Calculated properties

Calculations on BaZnAl3 (I4mm) with r2SCAN yield a shear modulus G of 38.9 GPa, an elastic modulus (E) of 94.5 GPa, a transverse contraction ratio of 0.21, a density of 4.15 g/cc, a bulk modulus B of 55.1 GPa and a universal anisotropy index A^U of 0.72.

With r2SCAN+rVV10, we obtain for LiHgO (C2/m) a mercury 5d occupation number per atom of 9.8, a mean energy of the filled mercury 5d states measured from the valence band edge of -6.09 eV, an oxygen 2p occupation number per atom of 5.3 and a mean energy of the filled oxygen 2p states measured from the valence band edge of -1.91 eV.

Calculations on monolayer h-BN on an IrTe2 electrode with r2SCAN+rVV10 with HSE06 band edges yield an electron barrier height of 3.712 eV and a hole barrier height of 1.908 eV.

With LDA, we obtain for AgFeRh4Al2 (P4/mmm) a D(E) averaged from about 0.2 eV below to about 0.2 eV above EF of 0.514 states/eV per atom, a spin polarisation of the electronic states near the Fermi level of -3.55 % and a maximum site-projected spin moment of 3.081 μ_B.

Calculations on BaSr2WO6 (P21/c) with HSE06 yield a theoretical minimum direct energy gap of 4.68 eV, a theoretical fundamental gap including spin–orbit effects of 4.31 eV and a theoretical minimum direct band gap with spin-orbit coupling of 4.63 eV.

Calculations on Mg2Cd3SSe4 (Imm2) with vdW-DF2 yield a cell volume per atom of 29.5 Å3/atom.

Calculations on Rb11SbTe4 (I4/m) with HSE06+D3 yield a theoretical band gap Eg of 1.37 eV.

Calculations on Fr2ZrI6 (Fm-3m) with r2SCAN+rVV10 yield a Bader volume averaged over Fr sites of 44.1 Å^3, a Bader volume averaged over Zr sites of 14.1 Å^3 and a Bader volume averaged over I sites of 49.1 Å^3.

With r2SCAN+rVV10, we obtain for PdGeTe3 (C2/m) an energy above the ground-state hull of 82 meV/atom, a cohesive energy (E_coh) of 3.36 eV per atom, a density of 6.18 g/cc and a ΔHf (incl. SOC) of -0.149 eV per atom.

Calculations on C15H10F2N2O5 (Pc) with r2SCAN+rVV10 yield a hole effective mass at 4 degrees from the crystallographic a direction of 6.2 m_0 and an effective mass of holes at 4° to the ab-plane normal of 18 m_0.

Calculations on La2MnRu2 (Immm) with r2SCAN yield a 5d-projected local density of states at the Fermi level per eV per lanthanum atom of 0.41, a 4f-projected local density of states at the Fermi level per eV per lanthanum atom of 0.050, a 3d-projected local density of states at the Fermi level per eV per manganese atom of 0.30 and a 4d-projected local density of states at the Fermi level per eV per ruthenium atom of 0.57.

With r2SCAN+rVV10 with HSE06 band edges, we obtain for the cubic Ir(110)/monoclinic ZrSe3(001) interface (remark: this method failed a lab check: a barrier's change between two metals on one substrate) an electron barrier height of -0.0391 eV and a hole barrier height of 0.986 eV.